Task: estimate the r²SCAN+rVV10 result for monoclinic CsKNpS₃ (C2/c, No. 15).
Answer: n-type DOS effective mass 7.4 m_e, effective conduction band density of states (300 K) 5.1e+20 cm^-3, ΔE to next CB (same spin) 0.03 eV, energy separation to the opposite-spin conduction band minimum 1.12 eV, hole mass 5.3 m_e and hole DOS effective mass 4.5 m_e

Task: estimate the DFT (r2SCAN) result for monoclinic Na₃USn₂S₆ (C2/m, No. 12).
Answer: n-type DOS effective mass 13 m_e, effective conduction band density of states (300 K) 1.2e+21 cm^-3, ΔE to next CB (same spin) 0.00 eV, hole mass 0.94 m_e, hole DOS effective mass 2.6 m_e and N_v at 300 K 1.1e+20 cm^-3

Q: What does DFT (r2SCAN) give for monoclinic Na₅TaO₅ (C2/c, No. 15)?
A: The n-type DOS effective mass is 0.54 m_e, the effective conduction band density of states (300 K) is 9.9e+18 cm^-3, the energy of the next conduction band above the lowest one is 0.89 eV, the hole mass is 10 m_e, the hole DOS effective mass is 11 m_e and the N_v at 300 K is 8.6e+20 cm^-3.

Q: What does r²SCAN+rVV10 give for monoclinic K₃SnTe₃ (P2₁/c, No. 14)?
A: The n-type DOS effective mass is 2.0 m_e, the effective conduction band density of states (300 K) is 7.2e+19 cm^-3, the energy of the next conduction band above the lowest one is 0.10 eV, the hole mass is 0.91 m_e, the hole DOS effective mass is 2.0 m_e and the N_v at 300 K is 6.9e+19 cm^-3.

Q: What does DFT (r2SCAN) give for orthorhombic Al₂AmCmO₆ (Imm2, No. 44)?
A: The n-type DOS effective mass is 2.5 m_e, the effective conduction band density of states (300 K) is 9.9e+19 cm^-3, the ΔE to next CB (same spin) is 2.55 eV, the energy separation to the opposite-spin conduction band minimum is 2.68 eV, the hole mass is 2.7 m_e and the hole DOS effective mass is 2.4 m_e.

Q: What does DFT (r2SCAN) give for rhombohedral Ca₂CdNpO₆ (R3, No. 146)?
A: The n-type DOS effective mass is 3.6 m_e, the effective conduction band density of states (300 K) is 1.7e+20 cm^-3, the ΔE to next CB (same spin) is 0.08 eV, the hole DOS effective mass is 38 m_e, the N_v at 300 K is 5.8e+21 cm^-3 and the energy separation to the next valence band of the same spin is 0.51 eV.

Task: estimate the r²SCAN+U result for monoclinic NaLiMoF₆ (C2/c, No. 15).
Answer: n-type DOS effective mass 20 m_e, effective conduction band density of states (300 K) 2.2e+21 cm^-3, ΔE to next CB (same spin) 0.00 eV, energy separation to the opposite-spin conduction band minimum 1.08 eV, hole mass 32 m_e and hole DOS effective mass 16 m_e

Task: estimate the r²SCAN+rVV10 result for monoclinic Rb₅UTe₅ (C2/m, No. 12).
Answer: n-type DOS effective mass 6.1 m_e, effective conduction band density of states (300 K) 3.8e+20 cm^-3, ΔE to next CB (same spin) 0.05 eV, hole mass 7.1 m_e, hole DOS effective mass 6.6 m_e and N_v at 300 K 4.3e+20 cm^-3

Q: What does DFT (r2SCAN) give for orthorhombic Sr₂NbN₃ (Cmc2₁, No. 36)?
A: The n-type DOS effective mass is 1.1 m_e, the effective conduction band density of states (300 K) is 3e+19 cm^-3, the energy of the next conduction band above the lowest one is 0.09 eV, the hole mass is 4.6 m_e, the hole DOS effective mass is 5.4 m_e and the N_v at 300 K is 3.1e+20 cm^-3.

Q: What does r²SCAN+U+rVV10 give for Na2NiBr4 (Cmmm)?
A: The n-type DOS effective mass is 7.9 m_e, the effective conduction band density of states (300 K) is 5.6e+20 cm^-3, the ΔE to next CB (same spin) is 0.04 eV, the hole mass is 1.5 m_e, the hole DOS effective mass is 4.4 m_e and the N_v at 300 K is 2.3e+20 cm^-3.

Task: estimate the r²SCAN+rVV10 result for rhombohedral Rb₂KAu₃Sb₂ (R-3m, No. 166).
Answer: n-type DOS effective mass 0.51 m_e, effective conduction band density of states (300 K) 9.2e+18 cm^-3, energy of the next conduction band above the lowest one 0.67 eV, hole mass 0.57 m_e, hole DOS effective mass 3.0 m_e and N_v at 300 K 1.3e+20 cm^-3

Q: What does r²SCAN+U give for tetragonal FeIn₂O₄ (I4₁/amd, No. 141)?
A: The n-type DOS effective mass is 0.26 m_e, the effective conduction band density of states (300 K) is 3.3e+18 cm^-3, the ΔE to next CB (same spin) is 2.57 eV, the hole mass is 4.7 m_e, the hole DOS effective mass is 4.1 m_e and the N_v at 300 K is 2.1e+20 cm^-3.